Computed values

Q: What does r2SCAN give for Mn6Mo2P3 (space group Pmmn, no. 59)?
A: The magnetic moment is 0.00 μ_B/atom.